compound; space group; theory; result
trigonal Cs2LaNpSe4 (cesium lanthanum neptunium selenide); P-3m1, #164; r2SCAN+rVV10; "electron density of states mass 0.73 m_e; effective density of conduction states at 300 K 1.6e+19 per cm³; distance to the next conduction band of its spin 0.23 eV; distance to the conduction bottom of the other spin 0.15 eV; hole mass 0.86 m_e; hole density of states mass 1.3 m_e"
tetragonal ScPaV2O8 (scandium protactinium vanadium oxide); I-4, #82; DFT-r2SCAN; "electron density of states mass 8.2 m_e; effective density of conduction states at 300 K 5.9e+20 per cm³; distance to the next conduction band of its spin 0.16 eV; distance to the conduction bottom of the other spin 0.59 eV; hole mass 2.3 m_e; hole density of states mass 1.6 m_e"
monoclinic C6H16N2O6; P21, #4; r2SCAN+rVV10; "electron density of states mass 13 m_e; effective density of conduction states at 300 K 1.1e+21 per cm³; distance to the next conduction band 0.00 eV; hole mass 9.4 m_e; hole density of states mass 13 m_e; effective density of valence states at 300 K 1.2e+21 per cm³"
triclinic C11H8ClN3O; P-1, #2; r2SCAN+rVV10; "electron density of states mass 8.0 m_e; effective density of conduction states at 300 K 5.7e+20 per cm³; distance to the next conduction band 0.08 eV; hole mass 4.4 m_e; hole density of states mass 5.2 m_e; effective density of valence states at 300 K 3e+20 per cm³"
monoclinic K3Tb2ErO6 (potassium terbium erbium oxide); C2/m, #12; DFT-r2SCAN; "electron density of states mass 1.5 m_e; effective density of conduction states at 300 K 4.5e+19 per cm³; distance to the next conduction band 0.75 eV"
triclinic Sr6MgW4O18 (strontium magnesium tungsten oxide); P1, #1; r2SCAN+U; "electron density of states mass 12 m_e; effective density of conduction states at 300 K 1.1e+21 per cm³; distance to the next conduction band 0.02 eV; hole mass 41 m_e; hole density of states mass 17 m_e; effective density of valence states at 300 K 1.8e+21 per cm³"
monoclinic Tl2(C2H2O4)(C2O4); P21/c, #14; r2SCAN+rVV10; "electron density of states mass 2.4 m_e; effective density of conduction states at 300 K 9.4e+19 per cm³; distance to the next conduction band 0.06 eV; hole mass 4.6 m_e; hole density of states mass 6.3 m_e; effective density of valence states at 300 K 3.9e+20 per cm³"
cubic Fr2RbYF6 (francium rubidium yttrium fluoride); Fm-3m, #225; DFT-r2SCAN; "electron density of states mass 0.43 m_e; effective density of conduction states at 300 K 7e+18 per cm³; distance to the next conduction band 1.70 eV; hole mass 8.0 m_e; hole density of states mass 39 m_e; effective density of valence states at 300 K 6.1e+21 per cm³"
orthorhombic KZnFeF6 (potassium zinc iron fluoride); Imma, #74; r2SCAN+U; "electron density of states mass 32 m_e; effective density of conduction states at 300 K 4.6e+21 per cm³; distance to the next conduction band of its spin 0.03 eV; hole mass 1.7 m_e; hole density of states mass 3.8 m_e; effective density of valence states at 300 K 1.8e+20 per cm³"
triclinic C24H32N4O6; P-1, #2; r2SCAN+rVV10; "electron density of states mass 3.2 m_e; effective density of conduction states at 300 K 1.4e+20 per cm³; distance to the next conduction band 0.05 eV; hole density of states mass 17 m_e; effective density of valence states at 300 K 1.8e+21 per cm³; distance to the next valence band 0.02 eV"
tetragonal SmAsO4 (samarium arsenate); I41/a, #88; DFT-r2SCAN; "electron density of states mass 0.53 m_e; effective density of conduction states at 300 K 9.7e+18 per cm³; distance to the next conduction band 1.13 eV; hole mass 4.3 m_e; hole density of states mass 8.3 m_e; effective density of valence states at 300 K 6e+20 per cm³"
tetragonal Rb5Fe3O6 (rubidium iron oxide); I-42d, #122; r2SCAN+U; "electron density of states mass 0.51 m_e; effective density of conduction states at 300 K 9.2e+18 per cm³; distance to the next conduction band of its spin 0.25 eV; distance to the conduction bottom of the other spin 0.45 eV; hole mass 9.4 m_e; hole density of states mass 8.4 m_e"
monoclinic KH2PO3S; Cm, #8; DFT-r2SCAN; "electron density of states mass 0.46 m_e; effective density of conduction states at 300 K 7.8e+18 per cm³; distance to the next conduction band 1.47 eV; hole mass 7.4 m_e; hole density of states mass 13 m_e; effective density of valence states at 300 K 1.2e+21 per cm³"
NbHPo2; R3m; r2SCAN+rVV10; "electron density of states mass 1.6 m_e; effective density of conduction states at 300 K 5.2e+19 per cm³; distance to the next conduction band 1.00 eV; hole mass 0.40 m_e; hole density of states mass 1.3 m_e; effective density of valence states at 300 K 3.6e+19 per cm³"
trigonal Ba2La2MgTi3O12; P-3, #147; DFT-r2SCAN; "electron density of states mass 4.3 m_e; effective density of conduction states at 300 K 2.2e+20 per cm³; distance to the next conduction band 0.00 eV; hole mass 4.6 m_e; hole density of states mass 4.8 m_e; effective density of valence states at 300 K 2.6e+20 per cm³"
CsBaNbSe4; P21/m; r2SCAN+rVV10; "electron density of states mass 2.7 m_e; effective density of conduction states at 300 K 1.1e+20 per cm³; distance to the next conduction band 0.06 eV; hole mass 1.3 m_e; hole density of states mass 2.4 m_e; effective density of valence states at 300 K 9.2e+19 per cm³"
orthorhombic Cu7PSe6; Pna21, #33; DFT-r2SCAN; "electron density of states mass 0.53 m_e; effective density of conduction states at 300 K 9.6e+18 per cm³; distance to the next conduction band 0.39 eV; hole mass 2.5 m_e; hole density of states mass 4.7 m_e; effective density of valence states at 300 K 2.5e+20 per cm³"
triclinic Bi2O3(SeO4); P1, #1; DFT-r2SCAN; "electron density of states mass 5.5 m_e; effective density of conduction states at 300 K 3.3e+20 per cm³; distance to the next conduction band of its spin 0.05 eV; distance to the conduction bottom of the other spin 0.04 eV; hole mass 5.6 m_e; hole density of states mass 4.2 m_e"
rhombohedral Li8USe6 (lithium uranium selenide); R-3, #148; DFT-r2SCAN; "electron density of states mass 11 m_e; effective density of conduction states at 300 K 8.9e+20 per cm³; distance to the next conduction band of its spin 0.00 eV; hole density of states mass 20 m_e; effective density of valence states at 300 K 2.2e+21 per cm³; distance to the next valence band of its spin 0.03 eV"
tetragonal CoCrSbO6; P42nm, #102; r2SCAN+U; "electron density of states mass 12 m_e; effective density of conduction states at 300 K 1.1e+21 per cm³; distance to the next conduction band of its spin 0.00 eV; hole mass 8.9 m_e; hole density of states mass 13 m_e; effective density of valence states at 300 K 1.1e+21 per cm³"
tetragonal FrF2 (francium fluoride); I4/mmm, #139; DFT-r2SCAN; "electron density of states mass 27 m_e; effective density of conduction states at 300 K 3.5e+21 per cm³; distance to the next conduction band of its spin 4.74 eV; hole mass 13 m_e; hole density of states mass 12 m_e; effective density of valence states at 300 K 1.1e+21 per cm³"
AgGeO(AsO4); C2/c; DFT-r2SCAN; "electron density of states mass 0.32 m_e; effective density of conduction states at 300 K 4.5e+18 per cm³; distance to the next conduction band 2.32 eV; hole mass 4.3 m_e; hole density of states mass 4.2 m_e; effective density of valence states at 300 K 2.1e+20 per cm³"
monoclinic Cs3TlV2Cl9 (cesium thallium vanadium chloride); C2/m, #12; r2SCAN+U+rVV10; "electron density of states mass 13 m_e; effective density of conduction states at 300 K 1.1e+21 per cm³; distance to the next conduction band of its spin 1.91 eV; hole density of states mass 12 m_e; effective density of valence states at 300 K 1.1e+21 per cm³; distance to the next valence band of its spin 0.46 eV"
monoclinic BiTeO4; C2, #5; DFT-r2SCAN; "electron density of states mass 1.0 m_e; effective density of conduction states at 300 K 2.6e+19 per cm³; distance to the next conduction band 0.20 eV; hole mass 1.4 m_e; hole density of states mass 3.6 m_e; effective density of valence states at 300 K 1.7e+20 per cm³"
CaBiVO5; P-1; DFT-r2SCAN; "electron density of states mass 6.7 m_e; effective density of conduction states at 300 K 4.4e+20 per cm³; distance to the next conduction band 0.19 eV; hole mass 2.8 m_e; hole density of states mass 5.1 m_e; effective density of valence states at 300 K 2.9e+20 per cm³"
orthorhombic BaNd2CoO5 (barium neodymium cobalt oxide); Immm, #71; r2SCAN+U; "electron density of states mass 0.91 m_e; effective density of conduction states at 300 K 2.2e+19 per cm³; distance to the next conduction band of its spin 0.61 eV; hole mass 5.3 m_e; hole density of states mass 7.7 m_e; effective density of valence states at 300 K 5.4e+20 per cm³"
triclinic KCu2MoCl8 (potassium copper molybdenum chloride); P-1, #2; r2SCAN+U+rVV10; "electron density of states mass 4.3 m_e; effective density of conduction states at 300 K 2.3e+20 per cm³; distance to the next conduction band of its spin 0.06 eV; distance to the conduction bottom of the other spin 1.59 eV; hole mass 7.8 m_e; hole density of states mass 5.3 m_e"
monoclinic C6H16Cl2N2Pd; Cc, #9; r2SCAN+rVV10; "electron density of states mass 8.2 m_e; effective density of conduction states at 300 K 5.9e+20 per cm³; distance to the next conduction band 0.00 eV; hole mass 12 m_e; hole density of states mass 9.6 m_e; effective density of valence states at 300 K 7.5e+20 per cm³"
tetragonal Rb2BaSnTe4 (rubidium barium tin telluride); I-42m, #121; r2SCAN+rVV10; "electron density of states mass 0.41 m_e; effective density of conduction states at 300 K 6.5e+18 per cm³; distance to the next conduction band 1.54 eV; hole mass 1.3 m_e; hole density of states mass 1.6 m_e; effective density of valence states at 300 K 4.9e+19 per cm³"
tetragonal MgMnTe2 (magnesium manganese telluride); P-4m2, #115; r2SCAN+rVV10; "electron density of states mass 3.2 m_e; effective density of conduction states at 300 K 1.5e+20 per cm³; distance to the next conduction band of its spin 0.01 eV; hole mass 1.9 m_e; hole density of states mass 3.4 m_e; effective density of valence states at 300 K 1.6e+20 per cm³"
C9H8Br2O; P21/c; r2SCAN+rVV10; "electron density of states mass 5.6 m_e; effective density of conduction states at 300 K 3.3e+20 per cm³; distance to the next conduction band 0.00 eV; hole mass 4.0 m_e; hole density of states mass 7.2 m_e; effective density of valence states at 300 K 4.8e+20 per cm³"
matlockite-type bismuth oxybromide; -; r2SCAN+rVV10; "electron density of states mass 0.46 m_e; effective density of conduction states at 300 K 7.8e+18 per cm³; distance to the next conduction band 0.44 eV; hole mass 1.2 m_e; hole density of states mass 3.4 m_e; effective density of valence states at 300 K 1.5e+20 per cm³"